HgSi₄C₄ (P3m1) by DFT (r2SCAN) → heat of formation -0.12 eV atom⁻¹
ordered Cs₀.₅Rb₀.₅ZnBi (P4mm) by MACE-MPA-0 (machine-learned potential) → B0 15 GPa
RbAuF4 (P4/mmm) by DFT (r2SCAN) → heat of formation -1.77 eV atom⁻¹
TiV₄Cr (P4/mmm) by DFT (r2SCAN) → average spin moment per Cr atom including induced moments 1.36 μ_B